{"formula": "MoMgCsF6", "sg": "Imma, no. 74", "xc": "r2SCAN+U shifted to the HSE06 gap", "static refractive index n(0)": 1.52, "optical permittivity ε_opt": 2.31, "refractive index at 589 nm": 1.53, "long-wavelength refractive-index anisotropy": 0.012, "double refraction for 589 nm light": 0.012, "Abbe coefficient": 63}